Computed values

Na2SrSbH [P4/mbm, No. 127]; HSE06; unit cell volume 242.9 Å³; number of formula units Z 2
Tl2Cu2HfSe4 [C222, No. 21]; r2SCAN+rVV10; volume of the conventional unit cell (18 atoms) 445.3 Å³